{"compound": "triclinic Cu2AuF6", "space_group": "P-1", "method": "r²SCAN", "E_hull [meV/atom]": 139, "atomization energy per atom [eV/atom]": 3.27, "density ρ [g/cm3]": 5.99, "heat of formation with spin-orbit effects included [eV/atom]": -1.446}
{"compound": "orthorhombic C5H6OS", "space_group": "P2_12_12_1", "method": "r2SCAN+rVV10", "E_hull [meV/atom]": 227, "atomization energy per atom [eV/atom]": 4.62, "density ρ [g/cm3]": 1.45}
{"compound": "PbIn2PaCl8", "space_group": "P2/m", "method": "r2SCAN+rVV10", "E_hull [meV/atom]": 68, "atomization energy per atom [eV/atom]": 3.74, "density ρ [g/cm3]": 4.17, "heat of formation with spin-orbit effects included [eV/atom]": -1.560}
{"compound": "orthorhombic KFeCl3", "space_group": "Pnma", "method": "r2SCAN+U", "E_hull [meV/atom]": 0.0, "density ρ [g/cm3]": 2.80}
{"compound": "SrCaCdBr6", "space_group": "P-31c", "method": "r2SCAN+rVV10", "E_hull [meV/atom]": 34, "atomization energy per atom [eV/atom]": 3.49, "density ρ [g/cm3]": 4.07}
{"compound": "orthorhombic Cr3Ti2O12", "space_group": "Pbcn", "method": "r2SCAN+U", "E_hull [meV/atom]": 61, "density ρ [g/cm3]": 2.90}
{"compound": "monoclinic C6H5NO2S3", "space_group": "P2_1/c", "method": "r2SCAN+rVV10", "E_hull [meV/atom]": 235, "atomization energy per atom [eV/atom]": 4.76, "density ρ [g/cm3]": 1.80}
{"compound": "orthorhombic RbMn4(PO4)3", "space_group": "Pnnm", "method": "r2SCAN+U", "E_hull [meV/atom]": 0.0, "density ρ [g/cm3]": 3.65}
{"compound": "trigonal CeMnInCl6", "space_group": "P-31c", "method": "r2SCAN+U+rVV10", "E_hull [meV/atom]": 77, "density ρ [g/cm3]": 3.19}
{"compound": "triclinic TaSeO5", "space_group": "P1", "method": "r²SCAN", "E_hull [meV/atom]": 88, "atomization energy per atom [eV/atom]": 5.33, "density ρ [g/cm3]": 5.21, "heat of formation with spin-orbit effects included [eV/atom]": -1.800}
{"compound": "TlAgCd2Cl8", "space_group": "P2/m", "method": "r2SCAN+rVV10", "E_hull [meV/atom]": 26, "atomization energy per atom [eV/atom]": 2.67, "density ρ [g/cm3]": 4.57, "heat of formation with spin-orbit effects included [eV/atom]": -1.105}
{"compound": "trigonal NiHfBr6", "space_group": "P-31c", "method": "r2SCAN+U+rVV10", "E_hull [meV/atom]": 0.0, "density ρ [g/cm3]": 5.24, "heat of formation with spin-orbit effects included [eV/atom]": -1.227}
{"compound": "trigonal SrSnWO6", "space_group": "P-31c", "method": "r²SCAN", "E_hull [meV/atom]": 128, "atomization energy per atom [eV/atom]": 5.76, "density ρ [g/cm3]": 6.19, "heat of formation with spin-orbit effects included [eV/atom]": -2.414}
{"compound": "monoclinic Rb5PaSe5", "space_group": "C2/m", "method": "r2SCAN+rVV10", "E_hull [meV/atom]": 63, "atomization energy per atom [eV/atom]": 3.67, "density ρ [g/cm3]": 4.19, "heat of formation with spin-orbit effects included [eV/atom]": -1.444}
{"compound": "monoclinic ordered Rb1.5K0.5ThTe3", "space_group": "C2/m", "method": "r2SCAN+rVV10", "E_hull [meV/atom]": 26, "atomization energy per atom [eV/atom]": 4.03, "density ρ [g/cm3]": 5.17, "heat of formation with spin-orbit effects included [eV/atom]": -1.433}
{"compound": "triclinic C20H36N4O10", "space_group": "P-1", "method": "r2SCAN+rVV10", "E_hull [meV/atom]": 108, "atomization energy per atom [eV/atom]": 4.54, "density ρ [g/cm3]": 1.42}
{"compound": "orthorhombic MgCr2O6", "space_group": "Amm2", "method": "r2SCAN+U", "E_hull [meV/atom]": 84, "density ρ [g/cm3]": 2.84}
{"compound": "monoclinic Pt(NH3)2(OH)2Cl2", "space_group": "P2_1/m", "method": "r2SCAN+rVV10", "E_hull [meV/atom]": 73, "atomization energy per atom [eV/atom]": 3.56, "density ρ [g/cm3]": 3.58, "heat of formation with spin-orbit effects included [eV/atom]": -0.716}
{"compound": "monoclinic Ba2BiPaS6", "space_group": "C2/m", "method": "r2SCAN+rVV10", "E_hull [meV/atom]": 5, "atomization energy per atom [eV/atom]": 5.02, "density ρ [g/cm3]": 5.33, "heat of formation with spin-orbit effects included [eV/atom]": -1.753}
{"compound": "triclinic nickel(II) metavanadate", "space_group": "P-1", "method": "r2SCAN+U", "E_hull [meV/atom]": 0.0, "density ρ [g/cm3]": 4.36}
{"compound": "tetragonal potassium tetrahydroborate", "method": "r²SCAN", "E_hull [meV/atom]": 0.0, "atomization energy per atom [eV/atom]": 3.19, "density ρ [g/cm3]": 1.25, "expt.": "KBH4 (Fm-3m): density = 1.17 g/cm³"}
{"compound": "triclinic C11H15BO3", "space_group": "P-1", "method": "r2SCAN+rVV10", "E_hull [meV/atom]": 143, "atomization energy per atom [eV/atom]": 4.86, "density ρ [g/cm3]": 1.31}
{"compound": "Mn2FeTa6O18", "space_group": "C2/m", "method": "r2SCAN+U", "E_hull [meV/atom]": 6, "density ρ [g/cm3]": 8.05, "heat of formation with spin-orbit effects included [eV/atom]": -2.947}
{"compound": "monoclinic CsNaPuO3", "space_group": "P2_1/m", "method": "r²SCAN", "E_hull [meV/atom]": 58, "atomization energy per atom [eV/atom]": 4.71, "density ρ [g/cm3]": 6.17, "heat of formation with spin-orbit effects included [eV/atom]": -2.475}